Computed values

[DFT (r2SCAN)] orthorhombic W5Ti (Cmmm): mean Ti Bader volume = 9.4 Å³, mean W Bader volume = 17.1 Å³
[DFT (r2SCAN)] CaMgRh4 (F-43m) (remark: metallic, and in good metals electrons carry most of the heat): Pugh's ratio B/G = 2.85, P-wave velocity V_P = 5.28 km/s, transverse elastic wave velocity v_t = 2.58 km/s, mean sound speed = 2.90 km/s, T_D = 338 K, minimum lattice thermal conductivity κ_min = 0.89 W/(m·K)
[r²SCAN with spin–orbit coupling] Hg3BeS4 (I-42m), holes (remark: The undoped crystal's own electrons and holes change the coefficient by 10 μV/K or more up to 10¹⁸ per cm³ at 900 K, and the second set's often at heavier doping and lower temperature too. Those values hang on the gap, and on giving electrons and holes the same relaxation time. r2SCAN usually makes a gap too narrow. HSE06 gives these bands a gap of 1.38 eV): S (600 K, doping 1e+18 cm⁻³) = 687 μV/K, S (600 K, doping 1e+19 cm⁻³) = 491 μV/K, S (600 K, doping 1e+20 cm⁻³) = 300 μV/K, S (600 K, doping 1e+21 cm⁻³) = 141 μV/K
[r²SCAN+rVV10] La5IrS4 (I4/m): optical dielectric constant (real part, 633 nm) = 0.43, absorptive part ε_2 of the complex permittivity for 633 nm light = 4.4
[DFT (LDA)] TiS (P-6m2), at 8 GPa: mean density of states in a window of roughly ±0.2 eV centred on E_F = 0.172 states/eV per atom, average electron speed at the Fermi level = 2.302 10⁵ m/s
[hybrid DFT (HSE06)] PbNiF6 (R-3): theoretical band gap = 3.13 eV
[DFT (LDA)] Mg2Cd2Se2TeS (P1): electron effective mass = 0.13 m0
[r²SCAN+rVV10] tetragonal AgGaS2(110)/orthorhombic SrCaGe(001) interface: work per unit area to separate the interface into two free surfaces = 1.32 J m⁻², shortest nearest-neighbor distance across the interface = 2.50 Å, interfacial dipole energy = 2.92 eV
[r²SCAN+rVV10] orthorhombic NaK2RbCl4 (Cmcm): shortest Na–Cl distance = 2.61 Å, shortest K–Cl distance = 3.03 Å, shortest Rb–Cl distance = 3.36 Å
[r²SCAN+rVV10] LaFBr2 (P63/mmc), +0.75% uniaxial strain along [11-20]: strain energy = 0.348 meV per atom, uniaxial stress (+ tensile, − compressive) = 0.554 GPa
[r²SCAN+rVV10] cubic Li2O(111)/tetragonal CuInSe2(101) interface: work per unit area to separate the interface into two free surfaces = 0.367 J m⁻², shortest nearest-neighbor distance across the interface = 1.90 Å, interfacial dipole energy = -1.93 eV
[DFT (r2SCAN)] cubic Zn7Mo (Fm-3m): theoretical band gap = 0.00 eV
[r²SCAN shifted to the HSE06 gap] Cd2SnSiP4 (I-4): theoretical offset of the absorption onset above the band gap = 0.10 eV, direct absorption edge (α = 10 μm⁻¹) = 2.68 eV, optical absorption coefficient for vertical transitions at a wavelength of 589 nm = 1.6 per μm, ideal PCE at 0.5 μm absorber thickness (direct transitions only) = 20.5 %
[rVV10] CaAgSeI (R-3m): electron effective mass = 0.27 m0
[DFT (r2SCAN)] monoclinic RuY3Ca (P21/m), 99Ru nuclear gamma resonance (NGR) spectrum: isomeric shift of ruthenium referred to Ru metal = 0.21 mm/s, quadrupolar coupling constant at the Ru nucleus = -0.44 mm/s, main component V_zz of the EFG tensor at Ru = -5.72 ×10²¹ V/m², ruthenium electric field gradient (EFG) asymmetry parameter = 0.29
[DFT (r2SCAN)] cubic Sc3GeC (Pm-3m): bulk modulus B = 112 GPa
[r²SCAN+rVV10] amorphous B2O3-Al2O3-SiO2-P2O5 (molar ratio 35:22:37.4:5.7) (remark: a learned potential made the glass): ρ = 2.168 g/cm³, elastic modulus (E) = 48.446 GPa, average cation CN = 3.652, mean bond length ⟨d⟩ = 1.568 Å, formation energy per atom = -2.777 eV/atom
[DFT (r2SCAN)] cubic Ir7Y4Si6 (Im-3m): σ_abs/V for a small spherical nanoparticle in water at λ = 400–700 nm = 7.7 μm²/μm³, σ_abs/V for a small spherical nanoparticle in water at λ = 700–1350 nm = 3.3 μm²/μm³
[r²SCAN with HSE06 band edges] ScPt3 contact to AlGaAs2(001) (remark: this method failed its lab check): electron Schottky barrier = 0.47 eV, hole Schottky barrier = 1.27 eV
[hybrid DFT (HSE06)] GePS (Pnna): theoretical band gap = 2.49 eV
[hybrid DFT (HSE06)] Cs4Rb2BiAs (P-6m2): theoretical E_g (direct) = 0.64 eV, theoretical E_g (with SOC) = 0.17 eV, theoretical direct gap E_g,dir with spin-orbit coupling included = 0.29 eV
[hybrid DFT (HSE06)] Ba2Cu2STeF2 (P4mm): theoretical band gap = 2.38 eV
[DFT (r2SCAN)] tetragonal Co4Mn3Sb (I4/mmm): interband part of Im ε(ω) at a photon energy of 3 eV = 24, interband part of Im ε(ω) at a photon energy of 5 eV = 7.3
[DFT (LDA)] monoclinic WSb2S (010) (C2/m), 6.4 Å slab: theoretical band gap = 0.00 eV
[r²SCANh] Na2O (Fm-3m): ΔH_f = -1.35 eV/atom; vs experimental value: formation enthalpy -430.6 kJ/mol (C1 type, 298 K)
[r²SCAN+U] cubic FeCuRb2Cl6 (Fm-3m): net magnetic moment μ = 0.00 μ_B/atom
[hybrid DFT (HSE06)] Ca2MgPd4Ga3 (P-4m2) (remark: doubtful: it includes the strain energy of another functional's geometry): ΔH_f = -0.82 eV/atom
[DFT (r2SCAN)] rhombohedral Ag6Se2ClF (R3): shortest Ag–F distance = 2.49 Å, shortest Ag–Se distance = 2.60 Å, shortest Ag–Cl distance = 2.80 Å
[PET-OMat-S (machine-learned potential)] cubic Ag3CrSe4 (P-43m): bulk modulus B = 19 GPa
[r²SCAN+rVV10] orthorhombic Co2Si(001)/cubic Pd(111) interface: work per unit area to separate the interface into two free surfaces = 4.23 J m⁻², shortest nearest-neighbor distance across the interface = 2.36 Å, contact potential difference = -0.529 eV
[DFT (r2SCAN)] Heusler InAu2Th: rigidity modulus = 21.4 GPa, elastic modulus (E) = 60.3 GPa, Poisson ratio (ν) = 0.41, mass density = 13.5 g/cm³, hydrostatic bulk modulus = 111 GPa, universal anisotropy index A^U = 0.01
[DFT (r2SCAN)] tetragonal Cu2NbHfSi4 (P4mm): maximum ρλ over the transport axes = 101 ×10⁻¹⁶ Ω m²